Calculated properties

At the r2SCAN meta-GGA level, YSc2MgO (P4/mmm) shows a shear modulus μ of 57.5 GPa, a Young's modulus of elasticity of 140 GPa, a ν of 0.22, a density of 3.73 g/cm³, a modulus of hydrostatic compression of 83.0 GPa and a universal anisotropic index of 0.45. According to r²SCAN+rVV10, C5H11Cl2O3V (P-1) has a shear modulus μ of 7.6 GPa, a Young's modulus of elasticity of 19.3 GPa, a ν of 0.27, a density of 1.86 g/cm³, a modulus of hydrostatic compression of 13.6 GPa and a universal anisotropic index of 0.79. At the r2SCAN meta-GGA level, PtTl2 (I4/mcm) shows a shear modulus μ of 23 GPa and a Young's modulus of elasticity of 63 GPa. According to r²SCAN+U, GaCrVO4 (Imma) has a shear modulus μ of 81 GPa and a Young's modulus of elasticity of 215 GPa. At the r²SCAN+rVV10 level, Cs2Au2Se3 (C2/c) shows a shear modulus μ of 6.1 GPa, a Young's modulus of elasticity of 16.2 GPa, a ν of 0.34, a density of 6.44 g/cm³, a modulus of hydrostatic compression of 16.1 GPa and a universal anisotropic index of 1.3. At the r²SCAN+rVV10 level, RbAuTe2 (P4/mbm) shows a shear modulus μ of 11 GPa and a Young's modulus of elasticity of 29 GPa. At the r2SCAN meta-GGA level, Cu2P7 (C2/m) shows a shear modulus μ of 57.8 GPa, a Young's modulus of elasticity of 139 GPa, a ν of 0.20, a density of 3.57 g/cm³, a modulus of hydrostatic compression of 77.4 GPa and a universal anisotropic index of 0.36. At the r2SCAN meta-GGA level, Co3Ga2Ge (Cmmm) shows a shear modulus μ of 79 GPa and a Young's modulus of elasticity of 208 GPa. According to r2SCAN meta-GGA, SrMg2Zn2Ga2 (R-3m) has a shear modulus μ of 42.2 GPa, a Young's modulus of elasticity of 99.4 GPa, a ν of 0.18, a density of 4.55 g/cm³, a modulus of hydrostatic compression of 50.1 GPa and a universal anisotropic index of 0.35. According to r2SCAN meta-GGA, La2RhZn16 (R3m) has a shear modulus μ of 45 GPa and a Young's modulus of elasticity of 116 GPa. According to r2SCAN meta-GGA, ordered spinel Li2MgMn3O8 has a shear modulus μ of 79 GPa and a Young's modulus of elasticity of 198 GPa. According to DFT (PBEsol), Nd2Ni12P7 (P-6) has a shear modulus μ of 82 GPa and a Young's modulus of elasticity of 214 GPa. According to r2SCAN meta-GGA, V4Al5 (C2/m) has a shear modulus μ of 85.2 GPa, a Young's modulus of elasticity of 206 GPa, a ν of 0.21, a density of 4.24 g/cm³, a modulus of hydrostatic compression of 117 GPa and a universal anisotropic index of 1.1. At the r2SCAN meta-GGA level, Zr4PdSi (P4/mcc) shows a shear modulus μ of 52.6 GPa, a Young's modulus of elasticity of 139 GPa, a ν of 0.32, a density of 6.97 g/cm³, a modulus of hydrostatic compression of 130 GPa and a universal anisotropic index of 0.22. At the r2SCAN meta-GGA level, Co3Si7 (Im-3m) shows a shear modulus μ of 121 GPa, a Young's modulus of elasticity of 299 GPa, a ν of 0.23, a density of 5.01 g/cm³, a modulus of hydrostatic compression of 185 GPa and a universal anisotropic index of 0.02. At the r2SCAN meta-GGA level, Ag3PdF7 (Cm) shows a shear modulus μ of 12.4 GPa, a Young's modulus of elasticity of 34.5 GPa, a ν of 0.39, a density of 6.06 g/cm³, a modulus of hydrostatic compression of 50.6 GPa and a universal anisotropic index of 1.9.